r2SCAN predicts that AlLaSr (space group P2/m, monoclinic) has a maximum local magnetic moment of 0.15 μ_B, a magnetization of 0.00 T, a Fermi-level spin polarization magnitude of 0.00 % and a ferromagnetic stabilization energy relative to the lowest competing magnetic order of -22 meV per magnetic atom.
HSE06+D3(BJ) gives As at the Te position (AsTe) (site 1 of 2) in Al₂Te₂BrI (space group Cm, monoclinic) (1 out of 12) a computed largest gap near E_F of 2.458 eV and a computed E_LUMO − E_HOMO of 0.000 eV.
r2SCAN+rVV10 predicts that an Ia3̄ Pr₂O₃(110)/Fd3̄m Ge(110) stack has an interface separation energy of 1.51 J/m2, a shortest film–substrate distance of 1.87 Å and an interface dipole potential step ΔV of -2.73 eV.
AM05 gives Ba at the La position (BaLa) (7-fold site) in monoclinic La₂SiO₅ (1 out of 8) a cell spin magnetic moment of 1 μ_B and a maximum local spin moment of 0.548 μ_B.
HSE06 predicts that the Cl–F complex (Cl_C–Fᵢ) in 4H-SiC (space group P6₃mc, hexagonal) has a (+2/+1) double donor level above the valence band of 2.25 eV, a (+2/+1) double donor level below the conduction band of 0.89 eV, a (+1/0) donor level above the valence band of 2.51 eV, a (+1/0) donor level below the conduction band of 0.63 eV, a (0/-1) acceptor level above the valence band of 2.98 eV and a (0/-1) acceptor level below the conduction band of 0.16 eV.
r2SCAN gives ordered Ta₀.₂₅Nb₀.₇₅W (space group Pmmm, orthorhombic) an interband part of Im ε(ω) at a photon energy of 3 eV of 19 and an interband part of Im ε(ω) at a photon energy of 5 eV of 24.
G₀W₀@r2SCAN predicts that orthorhombic perovskite ScYO₃ (gap: G0W0) has a computed minimum direct G0W0 band gap without excitonic effects of 7.16 eV.
r2SCAN gives the (112̄1) surface of Rh₃DyB₂ (space group P6/mmm, hexagonal) (outermost layer DyRh₂B₂, subsurface Rh) a work function Φ of 4.29 eV.